DFT results

Compound; Symmetry; Case; Method; Remark; Result
Ni2SnSb; P-6m2; +2.4% biaxial strain in the (0001) plane; MACE-MPA-0 (machine-learned potential); -; "strain energy 12.31 meV atom⁻¹; average in-plane stress (tensile positive) 4.507 GPa"
SrSbVO5; P-1; -1% biaxial strain in the (100) plane; SevenNet-0 (machine-learned potential); -; "strain energy 0.575 meV atom⁻¹; average in-plane stress (tensile positive) -0.577 GPa"
NaInSe2; P-3m1; under biaxial strain of -3% in the (0001) plane, other dimensions fixed; LDA; -; "strain energy 19.04 meV atom⁻¹; average in-plane stress (tensile positive) -4.524 GPa"
W4CuAgGa2; Pm; +1.5% equibiaxial strain in (001); SevenNet-0 (machine-learned potential); doubtful: it relaxed to a cell whose proportions differ from the given one's by over 8%; "strain energy 4.994 meV atom⁻¹; average in-plane stress (tensile positive) 3.268 GPa"
zinc-blende ZnS; F-43m; uniaxially strained by +1% along [001]; r2SCAN+D4; -; "strain energy 0.362 meV atom⁻¹; σ (uniaxial, tension positive) 0.607 GPa"
In3Ga5Sb5As3; Pmm2; +1.5% biaxial strain in the (100) plane; r²SCAN; -; "strain energy 4.350 meV atom⁻¹; average in-plane stress (tensile positive) 1.657 GPa"
ZnAlSbTe; R3m; uniaxially strained by -2% along [1-100]; PET-OMat-S (machine-learned potential); -; "strain energy 2.381 meV atom⁻¹; σ (uniaxial, tension positive) -1.297 GPa"
Ti3Pd5; P4/mmm; +0.8% equibiaxial strain in (110); MEAM (force field); -; "strain energy 1.874 meV atom⁻¹; average in-plane stress (tensile positive) 2.413 GPa"
Ni8As2P; C2/m; -1.6% biaxial strain in the (001) plane; MACE-MPA-0 (machine-learned potential); -; "strain energy 4.350 meV atom⁻¹; average in-plane stress (tensile positive) -3.810 GPa"
Co2C; Pnnm; -2.25% [100] uniaxial strain, lateral dimensions fixed; PET-OMAD-S (machine-learned potential); -; "strain energy 5.367 meV atom⁻¹; σ (uniaxial, tension positive) -8.878 GPa"
ordered Ga0.875Al0.125As0.25Sb0.75; Pm; under biaxial strain of +2.4% in the (001) plane, other dimensions fixed; PBEsol; -; "strain energy 10.86 meV atom⁻¹; average in-plane stress (tensile positive) 2.651 GPa"
MnPt3; P4/mmm; +2.4% equibiaxial strain in (001); r²SCAN; doubtful; strain energy 14.33 meV atom⁻¹
W3MoO12; Pmmm; -0.8% biaxial strain in the (010) plane; vdW-DF; -; "strain energy 2.324 meV atom⁻¹; average in-plane stress (tensile positive) -3.324 GPa"
KAg2SbSe4; I-42m; -1% biaxial strain in the (100) plane; MACE-MPA-0 (machine-learned potential); -; "strain energy -2.904 meV atom⁻¹; average in-plane stress (tensile positive) 0.363 GPa"
Fe6Co2Pt3Ni; Amm2; +1.5% equibiaxial strain in (100); EAM (force field); -; "strain energy 0.991 meV atom⁻¹; average in-plane stress (tensile positive) 0.677 GPa"
TiNiGe; Pnma; -1.5% equibiaxial strain in (001); HISS; doubtful: the cell isn't fully relaxed; "strain energy 6.697 meV atom⁻¹; average in-plane stress (tensile positive) -5.508 GPa"
ordered In0.5Al0.5Te; Cm; uniaxially strained by +1.5% along [100]; r²SCAN; -; "strain energy 0.954 meV atom⁻¹; σ (uniaxial, tension positive) 0.623 GPa"
P2-type NaCoO2; -; strained +1.5% in shear between [1-100] and [0001]; PBEsol; -; "strain energy 0.394 meV atom⁻¹; shear stress 0.911 GPa"
hexagonal delafossite YCuO2; -; uniaxially strained by -0.8% along [0001]; PET-OMat-S (machine-learned potential); -; "strain energy 0.677 meV atom⁻¹; σ (uniaxial, tension positive) -1.712 GPa"
Hf2ZrSn2Se10; P-3m1; under biaxial strain of +2% in the (0001) plane, other dimensions fixed; r2SCAN+D3(BJ); -; "strain energy 8.775 meV atom⁻¹; average in-plane stress (tensile positive) 2.690 GPa"